DFT results

DFT (r2SCAN) run on AlZnMg6Ba2 in R-3m finished: formation energy = -0.07 eV per atom
DFT-PBEsol run on SnNiBa in C2/m finished: formation energy = -0.49 eV per atom